Within HSE06 with spin–orbit coupling, NbAs (niobium monoarsenide) (I4_1md) is found to have a Seebeck coefficient Sa of the undoped material at 300 K of -2 uV/K, a Seebeck coefficient Sa of the undoped material at 600 K of 0 uV/K, a Seebeck coefficient Sa of the undoped material at 900 K of -1 uV/K, an intrinsic Seebeck coefficient along the c axis at 300 K of 11 uV/K, an intrinsic Seebeck coefficient along the c axis at 600 K of -4 uV/K and an intrinsic Seebeck coefficient along the c axis at 900 K of -22 uV/K.